Au11 Ca1 In1 (No. 12) / DFT (r2SCAN) / calculated Eg^SOC: 0.00 eV